First-principles data

When monoclinic CuAuAl (No. 12) is calculated with DFT (r2SCAN), the principal EFG component Vzz at the Cu site is -2.30 ×10²¹ V/m², the (Vxx − Vyy)/Vzz at the Cu site is 0.57, the magnitude of the Cu quadrupole coupling constant is 12.2 MHz, the frequency of the uppermost Cu NQR line is 6.44 MHz, the principal EFG component Vzz at the Al site is 1.80 ×10²¹ V/m² and the (Vxx − Vyy)/Vzz at the Al site is 0.40.
We ran HSE06+SOC on electrons in TlMo3Te3 (P63/m) and found that its thermopower S with 1e+18 carriers/cm³ at 900 K is 1 μV K⁻¹, its thermopower S with 1e+19 carriers/cm³ at 900 K is 0 μV K⁻¹, its thermopower S with 1e+20 carriers/cm³ at 900 K is -3 μV K⁻¹ and its thermopower S with 1e+21 carriers/cm³ at 900 K is -26 μV K⁻¹.
When Ni5Cu2Sn (I4/mmm) is calculated with DFT (r2SCAN), the volume is 11.7 A^3/atom.
We ran DFT (r2SCAN) on Co2TiSn (P63/mmc) and found that its calculated band gap Eg of the nonmetallic spin channel is 0.27 eV.